crystal, symmetry, theory, result
rhombohedral In₂SnSe₄, "R-3m, No. 166", SCAN+rVV10, unit cell volume (hexagonal axes) 544.8 Å³; number of formula units Z 3; volume per atom 25.94 Å³
orthorhombic ZnRhCa, "Pnma, No. 62", SevenNet-0 (machine-learned potential), unit cell volume 236.3 Å³; number of atoms in the cell 12
tetragonal Mo₇Nb, "I4/mmm, No. 139", PET-OMat-S (machine-learned potential), unit cell volume (Z = 2) 257.1 Å³
tetragonal Zn₃Ni₂V, "P4/mmm, No. 123", DFT-PBEsol, unit cell volume 72.19 Å³; number of atoms in the cell 6
NbWC, P4/nmm, DFT-r2SCAN, unit cell volume (6 atoms) 78.66 Å³
monoclinic VSe₂I₂, "C2/m, No. 12", r2SCAN+D4, unit cell volume (20 atoms) 600.0 Å³
triclinic In₂CdZnLi₂Se₆, "P1, No. 1", PBEsol+D3(BJ), unit cell volume 295.4 Å³; number of formula units Z 1
tetragonal Ga₂In₂Ir₃, "P4/mmm, No. 123", DFT-r2SCAN, unit cell volume 114.9 Å³; number of formula units Z 1